First-principles data

At the r²SCAN level, orthorhombic MnLuSi (space group Pnma) shows a cell volume of 214.2 Å³ and a number of formula units Z of 4.
At the r²SCAN level, monoclinic Al$_7$Cu$_{10}$ (space group C2/m) shows a cell volume (68 atoms) of 903.7 Å³.
According to r²SCAN, triclinic TaBi$_3$O$_7$ (space group P$\bar{1}$) has a cell volume (Z = 2) of 328.7 Å³ and a volume per atom of 14.94 Å³.
At the r²SCAN+U+rVV10 level, trigonal MoTlLiBr$_6$ (space group P$\bar{3}$) shows a cell volume of 523.4 Å³ and a number of formula units Z of 2.